Simulation summary

crystal & symmetry & case & functional & result \\
\hline
trigonal RbNaPuCl6 & #163 & - & r2SCAN+rVV10 & elastic modulus c11 23.2 GPa; elastic modulus c12 14.4 GPa; elastic modulus c13 10.1 GPa; elastic modulus c33 10.6 GPa; elastic modulus c44 8.0 GPa; elastic modulus c15 3.8 GPa \\
orthorhombic Sr2MgSb2 (110) & #36 & slab thickness = 9.2 Å & HSE06 hybrid DFT & calculated smallest direct gap 1.221 eV \\